DFT results

* diamond-cubic Ge (Fd-3m): rev-vdW-DF2 (remark: the same as without the splitting, since it has no polar mode) highest phonon at Γ with LO-TO splitting 277 cm⁻¹; vs lab value: zone-centre LO phonon = 299 cm⁻¹ (diamond, 298 K, bulk reference value, Raman)